Simulation summary

HSE06+D3 predicts that alpha-LiFeO2-type InLiO2 has a cell volume V of 166.9 Å³, a number of formula units Z of 4 and a volume per atom of 10.43 Å³.

r2SCAN-L predicts that ZnAgLiSiSe4 (No. 82) has a cell volume V (Z = 2) of 373.5 Å³.

PET-OMAD-S (machine-learned potential) predicts that HgCdSSe (No. 46) has a unit-cell volume of 854.1 Å³ and a number of formula units Z of 8.

r2SCAN meta-GGA predicts that PdAg6Au5 (Immm) has a unit cell volume of 410.4 Å³ and a number of formula units Z of 2.

revPBE gives TiGe (No. 216) a unit-cell volume of 206.4 Å³, a number of atoms in the cell of 8 and a volume per atom of 25.80 Å³.

SevenNet-0 (machine-learned potential) gives Mo8Co3Ir5 (Fmm2) a unit-cell volume (64 atoms) of 917.2 Å³ and a volume per atom of 14.33 Å³.

r2SCAN meta-GGA gives Hf2PdO5 (No. 14) a volume of the unit cell of 381.8 Å³ and a number of formula units Z of 4.

HSE06 hybrid DFT gives BiAgCs2F6 (No. 225) a cell volume (40 atoms) of 849.2 Å³ and a volume per atom of 21.23 Å³.